Computed values

Within hybrid DFT (HSE06), ZnAl2Te4 in I-4 is found to have a unit-cell volume of 435.3 Å³, a number of formula units Z of 2 and a volume per atom of 31.09 Å³.

Pt (platinum) in No. 225 was studied in vdW-DF-C09, where its unit-cell volume (4 atoms) equals 60.50 Å³ and its volume per atom equals 15.12 Å³.

Within r²SCAN+SOC, Ba2CdBi2 in Cmc21 is found to have a unit-cell volume of 806.7 Å³, a number of atoms in the cell of 20 and a volume per atom of 40.34 Å³.

BiMg3I3 in No. 214 was studied in r²SCAN+rVV10, where its unit-cell volume equals 1740 Å³ and its number of formula units Z equals 8.

Within DFT (r2SCAN), Ruddlesden–Popper Na2Gd2Ti3O10 is found to have a unit-cell volume (Z = 2) of 408.7 Å³.

Al5NP3As in Imm2 was studied in DFT (PBEsol), where its unit-cell volume equals 366.2 Å³ and its number of atoms in the cell equals 20.

Within DFT (r2SCAN), CuSi2P3 in No. 44 is found to have a unit-cell volume (Z = 2) of 214.2 Å³.

In2Al2PAs3 in No. 8 was studied in PET-OMat-S+D3(BJ) (machine-learned potential), where its unit-cell volume equals 396.5 Å³ and its number of formula units Z equals 2.

Within DFT (r2SCAN), ScMg2 in No. 129 is found to have a unit-cell volume (6 atoms) of 139.8 Å³ and a volume per atom of 23.30 Å³.

Y2Fe2Ga in Immm was studied in DFT (PBEsol), where its unit-cell volume equals 179.2 Å³, its number of formula units Z equals 2 and its volume per atom equals 17.92 Å³.

HgMnTe2 in No. 160 was studied in DFT (PBE) (remark: not the ground state), where its unit-cell volume (hexagonal axes, 12 atoms) equals 410.5 Å³.

Cd4SO3 in No. 215 was studied in SevenNet-l3i5 (machine-learned potential), where its unit-cell volume (Z = 1) equals 152.1 Å³.

LiSn in No. 10 was studied in DFT (r2SCAN), where its unit-cell volume (6 atoms) equals 123.4 Å³.

Within r²SCAN+rVV10, MgGeSn2N4 in C2 is found to have a unit-cell volume (Z = 4) of 463.2 Å³.

Within DFT (PBE), GeSe2 (germanium(IV) selenide) in No. 136 is found to have a unit-cell volume of 146.6 Å³ and a number of atoms in the cell of 6.

Within MACE-MPA-0 (machine-learned potential), TiAlCoCu2 in No. 63 is found to have a unit-cell volume of 256.7 Å³, a number of formula units Z of 4 and a volume per atom of 12.83 Å³.

ordered Ga0.5Al0.5As0.5Sb0.5 in No. 156 was studied in DFT (r2SCAN), where its unit-cell volume (4 atoms) equals 103.3 Å³.

BaSn3Te4 in No. 221 was studied in PET-OMAD-S (machine-learned potential), where its unit-cell volume (Z = 1) equals 275.0 Å³.

Within PET-OMAD-S+D3(BJ) (machine-learned potential), zinc-blende CdS in F-43m is found to have a unit-cell volume (Z = 4) of 192.3 Å³.

Within DFT (PBE), Pb2BiTaO6 in P4/mmm is found to have a unit-cell volume (10 atoms) of 157.3 Å³ and a volume per atom of 15.73 Å³.

ordered InTe0.5Se0.25S0.25 in No. 156 was studied in PBE+D3, where its unit-cell volume (8 atoms) equals 259.0 Å³ and its volume per atom equals 32.38 Å³.

Within PBE+U, DyEu4Cd24 in No. 217 is found to have a unit-cell volume (58 atoms) of 1453 Å³ and a volume per atom of 25.06 Å³.

Within DFT (PBEsol), Ba2CaRuS6 in No. 87 is found to have a unit-cell volume (Z = 2) of 461.1 Å³ and a volume per atom of 23.05 Å³.

Within WC, antifluorite lithia is found to have a unit-cell volume of 100.0 Å³ and a number of atoms in the cell of 12.